{"formula": "Sr2InRuO6", "sg": "Fm-3m", "xc": "r2SCAN", "electron density of states mass [m_e]": 3.2, "effective density of conduction states at 300 K [per cm³]": 1.4e+20, "distance to the next conduction band of its spin [eV]": 0.25, "hole mass [m_e]": 2.0, "hole density of states mass [m_e]": 3.1, "effective density of valence states at 300 K [per cm³]": 1.4e+20}
{"formula": "CaRh2In2", "sg": "P4/mbm", "xc": "r2SCAN", "plasma frequency [eV]": 4.39, "rms Fermi velocity [×10⁵ m/s]": 6.44, "resistivity times mean free path [×10⁻¹⁶ Ω m²]": 17.2, "lowest plasma frequency [eV]": 3.88, "highest plasma frequency [eV]": 4.62, "resistivity times mean free path along best axis [×10⁻¹⁶ Ω m²]": 16.0}
{"formula": "CuPd (110)–Y2O3 (110) interface", "xc": "r2SCAN+rVV10 with HSE06 band edges", "electron barrier [eV]": 2.83}
{"formula": "C18H10Cl2O2Te2", "sg": "P-1", "xc": "r2SCANh", "computed band gap [eV]": 1.48}
{"formula": "a-Al0.7Zr0.24Si0.06O1.65", "xc": "r2SCAN+rVV10", "remark": "a learned potential made the glass; this method failed its lab check; its conductivities tend to be low", "Allen-Feldman thermal conductivity (600 K) [W/(m K)]": 1.45}
{"formula": "PrYbS3", "sg": "Cmcm", "case": "at a temperature of 600 K", "xc": "r2SCAN", "remark": "metallic, and in good metals electrons carry most of the heat; the lattice part leaves out scattering by electrons, so may be too high", "lattice thermal conductivity within one 100 nm grain (a) [W/(m K)]": 1.7, "lattice thermal conductivity within one 100 nm grain (b) [W/(m K)]": 0.80, "lattice thermal conductivity within one 100 nm grain (c) [W/(m K)]": 0.88}
{"formula": "Na2MnTiS4", "sg": "P2/m", "xc": "r2SCAN", "nearest neighbours (Ti–S) [Å]": 2.47, "nearest neighbours (Mn–S) [Å]": 2.50, "nearest neighbours (Na–S) [Å]": 2.77}
{"formula": "Li2TiF6", "sg": "P-31m", "xc": "HSE06+BSE", "binding energy of the lowest direct exciton [eV]": 3.317, "energy of the lowest bright exciton [eV]": 4.490, "refractive index at 589 nm with excitons": 1.666}
{"formula": "cubic BaPbO3", "sg": "Pm-3m", "xc": "r2SCAN", "permittivity at 633 nm (ε1)": 4.5, "permittivity at 633 nm (ε2)": 1.9}
{"formula": "Y3Cu11", "sg": "Immm", "xc": "r2SCAN", "states at the Fermi level per eV per atom of its element (Y 4d)": 0.92, "states at the Fermi level per eV per atom of its element (Cu 3d)": 0.090}
{"formula": "K2AgAlAs2", "sg": "Ibam", "xc": "HSE06", "volume [Å³/atom]": 25.5}
{"formula": "YAgS2", "sg": "P2/m", "xc": "PET-OMat-S+D3(BJ) (machine-learned potential)", "bulk modulus [GPa]": 59}
{"formula": "CaMgZnF6", "sg": "P-31c", "xc": "r2SCAN", "gap slope with pressure [meV/GPa]": 35.3, "computed gap slope with log volume [eV]": -2.86, "computed least direct gap slope with log volume [eV]": -2.86, "hydrostatic bulk modulus [GPa]": 81.2}
{"formula": "YCuSe2", "sg": "C2/m", "case": "N replacing Se, Wyckoff 4i, at 0.38 0 0.71 in direct coordinates", "xc": "HSE06", "transition level above valence band (0/-1) [eV]": 0.04, "transition level below conduction band (0/-1) [eV]": 1.93}
{"formula": "Li3Ba2HgSb4", "sg": "P-4m2", "xc": "r2SCAN+rVV10", "colour CIELAB (L*)": 66, "colour CIELAB (a*)": 1, "colour CIELAB (b*)": -9, "colour CIELAB (C*)": 10}
{"formula": "Ca4Mn4P4CN3", "sg": "I4mm", "xc": "LDA", "computed band gap [eV]": 0.00}
{"formula": "WRePt2", "sg": "Pmm2", "xc": "r2SCAN", "volume [Å³/atom]": 15.0}
{"formula": "FeCd2Ag", "sg": "P4/mmm", "case": "+3% biaxial strain in the (001) plane, other dimensions held", "xc": "HSE06", "lowest optical phonon at the zone centre (negative if imaginary) [cm⁻¹]": 67.06}
{"formula": "Ge3SeTe2", "sg": "P3m1", "xc": "vdW-DF-C09", "elastic constant C33 [GPa]": 67.68, "elastic constant C44 [GPa]": 42.96, "Poisson's ratio (Hill average)": 0.232, "longitudinal speed of sound in a polycrystal [km/s]": 4.130, "transverse speed of sound in a polycrystal [km/s]": 2.440, "elastic Debye temperature [K]": 271.9}
{"formula": "Ba2PtO2F2", "sg": "I4/mmm", "case": "-3.6% isotropic strain within the (110) plane", "xc": "MACE-MPA-0 (machine-learned potential)", "energy relative to the unstrained cell [meV/atom]": 17.05, "mean in-plane stress, positive in tension [GPa]": -4.428}
{"formula": "CrTiO2N", "sg": "Cc", "xc": "r2SCAN, quasi-harmonic to first order", "mean linear thermal expansion at 300 K by r2SCAN [10⁻⁶/K]": 5.3, "mean linear thermal expansion from 300 to 1000 K by r2SCAN [10⁻⁶/K]": 6.7, "mean Grüneisen parameter at 300 K by r2SCAN": 1.17, "thermal pressure coefficient at 300 K by r2SCAN [MPa/K]": 3.50}
{"formula": "Bi2I4O13", "sg": "P212121", "xc": "optB88-vdW", "energy of formation [eV/atom]": -0.73}
{"formula": "HfO2", "sg": "Pca21", "case": "Sr on Hf's site next to a vacancy of O", "xc": "HSE06", "net spin moment (charge 0) [μB]": 0, "net spin moment (charge -1) [μB]": 1, "net spin moment (charge -2) [μB]": 0, "net spin moment (charge -4) [μB]": 0}
{"formula": "barium digermanate", "sg": "Cmce", "case": "Cl replacing O, Wyckoff position 8e at (0.25, 0.25, 0.25)", "xc": "HSE06", "transition level above valence band (+1/0) [eV]": 3.88, "transition level below conduction band (+1/0) [eV]": 0.02}